compound; space group; method; remark; result
Na2AgTl3S6; C2/m; r2SCAN; -; "cell volume (24 atoms) 520.5 Å³; volume per atom 21.69 Å³"
Ca3MoO6; R3; r2SCAN; -; "cell volume (hexagonal axes) 398.0 Å³; number of atoms in the cell 30"
CeAl2PuO6; C2; r²SCAN+U; -; cell volume (Z = 2) 213.2 Å³
AgAlNF; P3m1; optB88-vdW; -; "cell volume 64.29 Å³; number of atoms in the cell 4"
CuFeCrO4; Imma; r²SCAN+U; -; cell volume (28 atoms) 290.4 Å³
rock-salt SrTe; Fm-3m; PBEsol; -; "cell volume 289.5 Å³; number of formula units Z 4"
Cu2GaAlSe2S2; P1; PET-OMat-S (machine-learned potential); -; "cell volume 164.4 Å³; number of formula units Z 1"
HgZn4Se3Te2; R3m; PBEsol; doubtful: the k-mesh, or the interpolation on it, may be too coarse; cell volume (hexagonal axes, 30 atoms) 781.2 Å³
L12 ScPt3; -; r²SCAN+D3; -; "cell volume (Z = 1) 61.96 Å³; volume per atom 15.49 Å³"
LaRhGa; P6_3/mmc; r2SCAN; -; cell volume (6 atoms) 133.5 Å³
V3Mo3Ge2; R32; TM; -; cell volume (hexagonal axes, 24 atoms) 337.3 Å³
Rb2Na2HfS4; C222; HSE06; -; "cell volume (18 atoms) 605.8 Å³; volume per atom 33.65 Å³"
GaIn3N4; P3m1; PBEsol; -; "cell volume 115.7 Å³; number of atoms in the cell 8"
YScIn2N4; P-42m; PBEsol; -; cell volume (8 atoms) 125.6 Å³
β-Si3N4; -; PBE; -; "cell volume 148.9 Å³; number of atoms in the cell 14"
V2Cr3Fe; R-3m; PBEsol; -; "cell volume (hexagonal axes) 213.0 Å³; number of formula units Z 3; volume per atom 11.83 Å³"
CdZnCl4; C2/m; PBE+D3(BJ); -; cell volume (12 atoms) 277.2 Å³
TiSi4C5; R3m; PET-OMat-S (machine-learned potential); -; "cell volume (hexagonal axes) 331.6 Å³; number of atoms in the cell 30; volume per atom 11.05 Å³"
V7Ni; I4/mmm; HSE06; -; cell volume (Z = 2) 202.1 Å³
CaIn2O4; P2_1/m; r²SCAN+D3(BJ); -; "cell volume 195.2 Å³; number of atoms in the cell 14"
HgTeI; C2/m; r²SCAN+rVV10; -; cell volume (Z = 4) 441.2 Å³
LaAu4Pd; F-43m; HISS; -; cell volume (Z = 4) 479.7 Å³
Mn4Co4GeSi3; Pm; r2SCAN; -; "cell volume (12 atoms) 147.0 Å³; volume per atom 12.25 Å³"
TiHfCN; P4/mmm; RPBE; -; "cell volume 45.67 Å³; number of atoms in the cell 4"